First-principles data

Within r2SCAN+D3(BJ), Au₅Cl₄H (I4/mmm, no. 139) is found to have a volume of the unit cell of 472.4 Å³ and a number of atoms in the cell of 20.
CsCu₂Te₆Y₃ (C2/m, no. 12) was studied in r2SCAN+rVV10, where its volume of the unit cell equals 776.2 Å³ and its number of atoms in the cell equals 24.
SbSeSi (Pnna, no. 52) was studied in HSE06+D3, where its volume of the unit cell equals 638.6 Å³ and its number of atoms in the cell equals 24.
Within r2SCAN, CaLa₈Ru₄ (C2/m, no. 12) is found to have a volume of the unit cell (Z = 2) of 841.4 Å³.
Within PET-OMAD-S+D3(BJ) (machine-learned potential), SSeW (P3m1, no. 156) is found to have a volume of the unit cell of 211.5 Å³ and a number of formula units Z of 4.
BiLi₄Nb₂O₁₂Ta (R3, no. 146) was studied in PBEsol, where its volume of the unit cell (hexagonal axes, 60 atoms) equals 645.0 Å³.
Within PBEsol, BaO₆SrZr₂ (Amm2, no. 38) is found to have a volume of the unit cell of 286.5 Å³ and a number of formula units Z of 2.
ordered Ba₂Sb₀.₇₅P₀.₂₅ (Amm2, no. 38) was studied in r2SCAN+SOC, where its volume of the unit cell (24 atoms) equals 999.7 Å³ and its volume per atom equals 41.65 Å³.
Within r2SCAN+rVV10, zinc-blende GeSi (F-43m) is found to have a volume of the unit cell of 169.3 Å³ and a number of formula units Z of 4.
B₂₄Ba₃Ca (P4/mmm, no. 123) was studied in r2SCAN, where its volume of the unit cell equals 304.1 Å³ and its number of formula units Z equals 1.
Within r2SCAN, LiCuI2 (I-42d) is found to have a volume of the unit cell of 478.7 Å³ and a number of atoms in the cell of 16.
Within SevenNet-0 (machine-learned potential), FeNi₄ (I4/m, no. 87) is found to have a volume of the unit cell (10 atoms) of 109.2 Å³.
Ge₂Si₄Ta₃ (C222, no. 21) was studied in PET-OMat-S (machine-learned potential), where its volume of the unit cell equals 275.1 Å³, its number of formula units Z equals 2 and its volume per atom equals 15.28 Å³.
PtSn4 (Ccce) was studied in PBEsol, where its volume of the unit cell equals 467.2 Å³, its number of atoms in the cell equals 20 and its volume per atom equals 23.36 Å³.
Within r2SCAN, InLi₂NaP₂ (I4̄2d, no. 122) is found to have a volume of the unit cell (Z = 4) of 485.0 Å³.
Within PET-OMAD-S (machine-learned potential), AlTc₂ (I4/mmm, no. 139) is found to have a volume of the unit cell of 82.55 Å³ and a number of formula units Z of 2.
As₃In₈P₅ (Pm, no. 6) was studied in PBE+D3(BJ), where its volume of the unit cell equals 433.6 Å³ and its number of formula units Z equals 1.
yttrium orthoaluminate (Imma, no. 74) was studied in r2SCAN, where its volume of the unit cell (20 atoms) equals 202.2 Å³.
zinc sulfate (F4̄3m, no. 216) was studied in PBE, where its volume of the unit cell (24 atoms) equals 486.2 Å³ and its volume per atom equals 20.26 Å³.
Sr3MgAg2 (P4/mmm) was studied in HSE06, where its volume of the unit cell equals 198.7 Å³ and its number of atoms in the cell equals 6.
C₇Ga₈Hf (R3̄m, no. 166) was studied in r2SCAN, where its volume of the unit cell (hexagonal axes, 48 atoms) equals 589.4 Å³.
Within PBE+SOC, B2 rhodium aluminide (Pm3̄m, no. 221) is found to have a volume of the unit cell (2 atoms) of 27.05 Å³ and a volume per atom of 13.52 Å³.
As₄MgRh₆ (R3̄m, no. 166) was studied in r2SCAN, where its volume of the unit cell (hexagonal axes, 33 atoms) equals 561.0 Å³.
Within MACE-MPA-0 (machine-learned potential), Ag₂LiSi (Fm3̄m, no. 225) is found to have a volume of the unit cell (Z = 4) of 248.9 Å³.